Computed values

| Formula | Symmetry | Theory | Volume-normalised absorption cross-section of a small spherical particle in water over 400–700 nm [μm²/μm³] | Volume-normalised absorption cross-section of a small spherical particle in water over 700–1350 nm [μm²/μm³] |
|---|---|---|---|---|
| orthorhombic LaCuAu₃ | Cmcm | r²SCAN | 22 | 5.5 |
| tetragonal NbW₂ | I4/mmm | r²SCAN | 11 | 4.1 |
| PdTi4S8 | R-3m | r²SCAN | 17 | 6.6 |
| orthorhombic Sc₃Mg₂Ru | Cmmm | r²SCAN | 18 | 5.8 |
| orthorhombic Sr₂Rh₂Al | Immm | r²SCAN | 21 | 7.9 |
| cubic AgPd₄Te₈ | F4̄3m | r2SCAN+rVV10 | 21 | 5.5 |
| monoclinic Ti₂Nb₈Mo | C2/m | r²SCAN | 13 | 3.9 |
| orthorhombic MoGaGe | Fdd2 | r²SCAN | 9.1 | 2.2 |
| hexagonal Hf₂Ta₃Ru | P6₃/mmc | r²SCAN | 14 | 3.3 |
| tetragonal Y₄ZrSb₅ | I4/mmm | r2SCAN+rVV10 | 13 | 6.3 |
| orthorhombic Ca₂Zn₃Al | Fmmm | r²SCAN | 38 | 3.2 |
| hexagonal Zr₆NiZn₂ | P6̄2m | r²SCAN | 15 | 5.4 |
| orthorhombic La₂Ir₃Pd₂B₄ | Fmmm | r²SCAN | 15 | 6.2 |
| La5SnBi4 | I4/m | r2SCAN+rVV10 | 13 | 8.2 |
| trigonal MgPd₂ZnAl₂ | P3̄m1 | r²SCAN | 16 | 5.2 |
| cubic WNi₄Pd | F4̄3m | r²SCAN | 11 | 2.9 |
| DyRuB2 | Pnma | r²SCAN | 13 | 4.5 |
| orthorhombic La₆MgAl₅ | Cmmm | r²SCAN | 13 | 3.4 |
| monoclinic Zr₂Pt₄Zn₃ | C2/m | r²SCAN | 13 | 4.4 |
| tetragonal YAg₂Ge₂ | I4/mmm | r²SCAN | 17 | 6.8 |
| tetragonal NiPdPtSn | P4/nmm | r²SCAN | 20 | 5.3 |
| FeNi6Ag | P4/mmm | r²SCAN | 15 | 3.5 |
| MgRhAu2 | P4/mmm | r²SCAN | 18 | 5.4 |
| monoclinic Mg₂CuGe | P2₁/m | r²SCAN | 12 | 5.7 |